First-principles data

Ga2Ge2TeS (No. 10)
functional: LDA
remark: doubtful: it includes the strain energy of another functional's geometry
energy relative to the composition-weighted average of GaGeTe and GaGeS in their R-3m forms: 1.578 meV atom⁻¹